Computed values

formula; space group; system; functional; work function [eV]
cubic Sc3MgO(111) slab; Pm-3m, cubic; a half layer of O termination above Sc3Mg; r2SCAN; 4.06
tetragonal Mg3Au4Zn(110) slab; P4/mmm, tetragonal; 11.5 Å film; HSE06; 4.28